First-principles data

Task: estimate the r²SCAN result for Y$_{2}$MnIr$_{3}$Ge$_{4}$ in P-4m2, no. 115.
Answer: N(E$_{F}$) including spin-orbit coupling 0.52 per eV per atom

Q: What does GGA-PBEsol give for Sc$_{4}$AsTe$_{3}$Se in Cm, no. 8?
A: The volume per atom is 24.6 Å3/atom.

Q: What does r2SCAN+rVV10 give for P4/mmm NbIr (110) on top of Pm-3m LaAlO$_{3}$ (110) (remark: this method failed a lab check: work of separation)?
A: The work of separation is 2.36 J m⁻².

Q: What does HISS give for C4H4N8 in P21/c (at 4 GPa)?
A: The theoretical energy gap is 3.55 eV.

Task: estimate the r2SCAN+rVV10 shifted to the HSE06 gap result for Na2HoYSe4 in P2/m.
Answer: refractive index at 589 nm normal to the ab plane 2.40, refractive index along the b axis at 589 nm 2.57 and real part of the refractive index for E ∥ a at 589 nm 2.57

Q: What does r2SCAN+U and HSE06 give for CaAg$_{2}$CoF$_{6}$ in P2$_{1}$/c, no. 14?
A: The static dielectric constant is 8.2.

Q: What does r²SCAN give for Zr3Rh4Ge4 in Immm?
A: The principal component of the electric field gradient at the rhodium site is 3.39 ×10²¹ V/m² and the rhodium electric field gradient (EFG) asymmetry parameter is 0.84.

Task: estimate the r²SCAN result for Si$_{3}$Ge$_{2}$Sn in Imm2, no. 44.
Answer: lowest zone-center optical phonon frequency (negative if imaginary) 77.40 cm⁻¹

Task: estimate the HSE06 result for BaAu$_{2}$Si$_{2}$ in Fmmm, no. 69.
Answer: theoretical energy gap 0.00 eV

Task: estimate the r²SCAN result for BaAg$_{2}$Au in R3m, no. 160 (remark: metallic, and in good metals electrons carry most of the heat).
Answer: Pugh's ductility index (B/G) 2.48, compressional wave velocity 2.96 km s⁻¹, transverse elastic wave velocity v$_{t}$ 1.52 km s⁻¹, Debye velocity 1.70 km s⁻¹, Debye temperature T$_{D}$ 169 K and minimum lattice thermal conductivity 0.37 W/m·K

Q: What does r²SCAN give for V$_{2}$CoGa in Immm, no. 71?
A: The elastic constant C$_{44}$ is 122 GPa, the elastic constant C$_{55}$ is 160 GPa and the elastic constant C$_{66}$ is 98.7 GPa.

Q: What does r2SCAN with spin–orbit coupling give for WMo$_{2}$Te$_{4}$Se$_{2}$ in P3m1, no. 156 (remark: The undoped crystal's own electrons and holes change the coefficient by 10 μV/K or more up to 10¹⁹ per cm³ at 600 K and up to 10²⁰ at 900 K, and the second set's often at heavier doping and lower temperature too. Those values, of which some even have their sign reversed, hang on the gap, and on giving electrons and holes the same relaxation time. r2SCAN usually makes a gap too narrow. HSE06 gives these bands a gap of 0.71 eV)?
A: The thermopower of the undoped material at 300 K assuming DOS-proportional scattering is -698 μV K⁻¹, the thermopower of the undoped material at 600 K assuming DOS-proportional scattering is -423 μV K⁻¹ and the thermopower of the undoped material at 900 K assuming DOS-proportional scattering is -314 μV K⁻¹.

Task: estimate the r²SCAN result for Sc$_{4}$Pt$_{2}$Zn in R-3m, no. 166.
Answer: ΔH$_{f}$ -0.93 eV atom⁻¹

Task: estimate the r2SCAN with spin–orbit coupling result for ordered Mg$_{0.5}$Zn$_{0.5}$Te in P3m1, no. 156.
Answer: relaxation-time-normalized electrical conductivity of the undoped crystal parallel to the a axis at 900 K 0.00023 ×10¹⁸ per Ω m s and intrinsic electrical conductivity in the c direction divided by the relaxation time at 900 K 0.00012 ×10¹⁸ per Ω m s

Q: What does GGA-PBEsol give for Hg2Cu3 in C2/m?
A: The volume per atom is 15.0 Å3/atom.

Q: What does r²SCAN give for the (112) face of Ta$_{5}$VRe$_{4}$ in P4/mmm, no. 123?
A: The surface energy per unit area is 3.43 J m⁻².

Q: What does HSE06 give for YTiSbO6 in P-31c?
A: The theoretical energy gap is 4.75 eV.

Task: estimate the rev-vdW-DF2 result for the neutral O interstitial in Zr$_{4}$RhGa in I422, no. 97 (simulation box of 24 atoms).
Answer: average DOS within approximately ±0.4 eV of the Fermi level 1.050 states/eV per atom

Task: estimate the SG4 result for the (10-10) surface of Ta2CoAl3 in P63/mmc (13.2 Å film).
Answer: average DOS within approximately ±0.2 eV of the Fermi level 0.634 states/eV per atom

Task: estimate the r²SCAN result for Co7Se8 in P3121.
Answer: ΔH$_{f}$ -0.25 eV atom⁻¹

Q: What does r²SCAN give for CaZnSiO4·H2O in Cc?
A: The theoretical energy gap is 4.34 eV.

Q: What does r²SCAN give for the (011) face of Mg$_{4}$Al in Immm, no. 71 (Mg-terminated, with Mg and Al beneath)?
A: The out-of-plane displacement of outer magnesium atoms (positive away from the slab centre) is -0.25 Å.

Q: What does r2SCAN+rVV10 give for RbTlBr4 in Pnna?
A: The principal component of the electric field gradient at the rubidium site is -1.05 ×10²¹ V/m², the rubidium electric field gradient (EFG) asymmetry parameter is 0.58, the abs(C$_{Q}$) for Rb is 3.40 MHz, the Rb NQR frequency ν$_{NQR}$ (highest line) is 1.79 MHz, the principal component of the electric field gradient at the thallium site is -7.29 ×10²¹ V/m² and the thallium electric field gradient (EFG) asymmetry parameter is 0.99.

Task: estimate the r²SCAN result for monoclinic BaMo$_{2}$TeO$_{9}$.
Answer: average on-site harmonic force constant for barium 69 N/m, average on-site harmonic force constant for molybdenum 750 N/m, average on-site harmonic force constant for tellurium 422 N/m and average on-site harmonic force constant for oxygen 243 N/m